Simulation summary

## B8 FeO
DFT (PBE) results
unit-cell volume: 38.53 Å³
number of formula units Z: 2
volume per atom: 9.632 Å³

## NiScGa₂S₅ in R3m, #160
r2SCAN+rVV10 results
conventional cell volume (hexagonal axes, Z = 3): 537.3 Å³